Computed values

formula, space group, method, HSE06+SOC band gap [eV], "E_inv (HSE06, negative for inverted bands) [eV]"
RhAs, Pnma, HSE06 with spin-orbit coupling, 0.00, -0.67